Simulation summary

Crystal, Theory, Calculated excess of a free layer's least direct gap over its band gap [eV], Depth of a free layer's highest filled level below the vacuum's [eV], Step in the vacuum level across a free layer [eV], Calculated excess of a free layer's band gap over the crystal's [eV], Net moment of a free layer [μB per nm²]
β-indium(II) selenide, r2SCAN+rVV10, 0.07, 6.27, 0.00, 1.21, 0